Calculated properties

PBEsol predicts that Sn2OF5 [C2/m] has a cell volume (Z = 4) of 460.3 Å³. SOGGA predicts that Zn₃Ru₂OsF₁₈ [P3] (remark: doubtful: the cell isn't fully relaxed) has a conventional cell volume (24 atoms) of 307.2 Å³. r2SCAN+rVV10 predicts that AuTaO3 [R3c] has a unit-cell volume (hexagonal axes) of 362.4 Å³ and a number of atoms in the cell of 30. r2SCAN predicts that Sc2AlN3 [Immm] has a cell volume of 125.1 Å³ and a number of formula units Z of 2. MACE-MPA-0 (machine-learned potential) predicts that SnGe₅ [P3m1] has a unit cell volume (Z = 1) of 151.4 Å³. PBEsol predicts that CuPt-ordered Ga₂PAs [R3m] has a volume of the conventional unit cell (hexagonal axes, 12 atoms) of 256.1 Å³. PBE predicts that rock-salt KBr [Fm-3m] has a unit-cell volume (Z = 4) of 299.2 Å³. r2SCAN+rVV10 gives Ba₄PbBi₅ [C2/m] a unit cell volume of 769.2 Å³ and a number of formula units Z of 2. r2SCAN+rVV10 gives PbVO₃Cl [Pnma] a unit cell volume (Z = 4) of 373.2 Å³ and a volume per atom of 15.55 Å³. PBE predicts that Ti₂Nb₃CN₄ [Immm] has a unit cell volume (Z = 2) of 210.3 Å³ and a volume per atom of 10.51 Å³. LDA predicts that YAlSc₄N₆ [Cm] has a unit cell volume (Z = 2) of 263.0 Å³. r2SCAN+SOC predicts that Cd₂AsI [I-42d] has a unit cell volume of 544.5 Å³ and a number of formula units Z of 4. r2SCAN gives AgPd2F6 [P42/mnm] a volume of the conventional unit cell (18 atoms) of 256.3 Å³. r2SCAN+rVV10 gives RbKSiTeS₂ [C2/m] a unit cell volume (Z = 4) of 775.9 Å³. rigid-ion Morse (force field) predicts that ZnO [P3m1] has a conventional cell volume of 139.7 Å³ and a number of formula units Z of 6. PET-MAD-S 1.6 (machine-learned potential) predicts that ScSi₂ [I4₁/amd] has a unit cell volume of 205.7 Å³ and a number of formula units Z of 4. PBEsol predicts that ScInAl₂O₆ [P-3m1] has a cell volume V (10 atoms) of 106.0 Å³. PBE predicts that Ta₇C₆ [R-3] has a cell volume (hexagonal axes) of 467.2 Å³, a number of atoms in the cell of 39 and a volume per atom of 11.98 Å³. rev-vdW-DF2 predicts that Ga4PAs2Bi [Amm2] has a cell volume V of 397.4 Å³, a number of formula units Z of 2 and a volume per atom of 24.84 Å³. MACE-MPA-0 (machine-learned potential) gives Cd₂Mg₃ZnO₆ [Cm] a unit cell volume (24 atoms) of 327.7 Å³. PET-OMAD-S (machine-learned potential) predicts that TiVGe₄ [F222] has a volume of the unit cell (Z = 4) of 356.6 Å³ and a volume per atom of 14.86 Å³. PBE predicts that HfWSe₅ [I4mm] has a unit-cell volume of 569.5 Å³ and a number of formula units Z of 2. HISS gives hcp Al [P63/mmc] a unit cell volume of 32.39 Å³ and a number of atoms in the cell of 2. r2SCAN+U gives Na₂CaMnCl₆ [R-3] a conventional cell volume (hexagonal axes) of 1493 Å³, a number of formula units Z of 6 and a volume per atom of 24.89 Å³. r2SCAN predicts that Y₂NiGe₃ [P6/mmm] has a cell volume (Z = 2) of 235.0 Å³. PBEsol gives TaAs [I4₁md] a volume of the unit cell of 136.6 Å³ and a number of formula units Z of 4. r2SCAN gives cubic Rb₂SnBr₆ a unit cell volume (36 atoms) of 1241 Å³. PET-MAD-S 1.6 (machine-learned potential) gives Ca₂IrRhGa [C2] a unit-cell volume of 203.6 Å³ and a number of formula units Z of 2. r2SCAN predicts that DyAlO3 [P63/mmc] has a conventional cell volume (Z = 2) of 117.5 Å³. r2SCAN+D3(BJ)-ATM predicts that Cu₂SnSTe₂ [Cmc2₁] has a volume of the unit cell of 605.5 Å³ and a number of formula units Z of 4. PBEsol gives TaRuGe [P-6m2] a unit cell volume (Z = 1) of 45.18 Å³. r2SCAN predicts that Sr2Au6Si3 [R-3c] has a unit cell volume (hexagonal axes, 66 atoms) of 1301 Å³.